Simulation summary

Compound & Symmetry & Method & Volume of the unit cell (Z = 1) [Å³] \\
\hline
CuAl$_{2}$Sn$_{2}$P$_{5}$ & P3m1 & r²SCAN+rVV10 & 212.1 \\